First-principles data

r²SCAN gives 2H-SiC (P63mc) a unit cell volume of 41.31 Å³, a number of formula units Z of 2 and a volume per atom of 10.33 Å³.
r²SCAN gives ScMnRh₂ intermetallic (Fm-3m) a unit cell volume (Z = 4) of 243.5 Å³ and a volume per atom of 15.22 Å³.
HSE06 gives Ca3Al2O6 (R-3c) a unit cell volume (hexagonal axes, 198 atoms) of 2713 Å³.
r²SCAN gives Co₅NiPt₂ intermetallic (Amm2) a unit cell volume (16 atoms) of 193.7 Å³ and a volume per atom of 12.11 Å³.